Simulation summary

Ni3Si on Si(111), with segregated Sb by r2SCAN -> specific interfacial energy 0.66 J/m^2
PtSn4/AlAs(110) contact by r2SCAN -> specific interfacial energy 0.90 J/m^2
HfRh/diamond(001) contact by r2SCAN -> specific interfacial energy 3.11 J/m^2
CoSn2/GaP(110) contact by r2SCAN -> specific interfacial energy 0.81 J/m^2
Sm/3C-SiC(001) contact by r2SCAN -> specific interfacial energy 0.89 J/m^2
ScB12 on β-Ga2O3(-201) by r2SCAN -> specific interfacial energy -1.25 J/m^2
IrGa/ZnO(000-1) contact by r2SCAN -> specific interfacial energy 1.02 J/m^2
K on InAlP2(110) by r2SCAN -> specific interfacial energy -0.05 J/m^2
NbCr2/InAlP2(001) contact by r2SCAN -> specific interfacial energy 0.11 J/m^2
Ir2Si/SiGe(110) contact by r2SCAN -> specific interfacial energy -0.03 J/m^2
WN on GaAs(001) by r2SCAN -> specific interfacial energy -0.92 J/m^2
TiGe2 on 6H-SiC(000-1) by r2SCAN -> specific interfacial energy 1.34 J/m^2